According to r2SCAN+U and HSE06, ZnMnO2 (space group I-42d) has a strongest IR peak position of 391 1/cm, an infrared intensity IIR of the strongest IR-active phonon of 1374 km/mol, a total intensity of the IR-active modes of 2028 km/mol and a wavenumber of the highest-lying longitudinal polar phonon of 575 1/cm.
According to r2SCAN, Ba3B2O6 (space group R-3c) has a strongest IR peak position of 1182 1/cm, an infrared intensity IIR of the strongest IR-active phonon of 3655 km/mol, a total intensity of the IR-active modes of 8115 km/mol and a wavenumber of the highest-lying longitudinal polar phonon of 1292 1/cm.
According to r2SCAN+U and HSE06, pyr-FeF3 has a strongest IR peak position of 479 1/cm, an infrared intensity IIR of the strongest IR-active phonon of 975 km/mol, a total intensity of the IR-active modes of 1759 km/mol and a wavenumber of the highest-lying longitudinal polar phonon of 630 1/cm.
At the r2SCAN+rVV10 and r2SCAN level, Cu(C4H4N2)(SCN) (space group P21) shows a strongest IR peak position of 2133 1/cm, an infrared intensity IIR of the strongest IR-active phonon of 407 km/mol, a total intensity of the IR-active modes of 1105 km/mol and a wavenumber of the highest-lying longitudinal polar phonon of 3210 1/cm.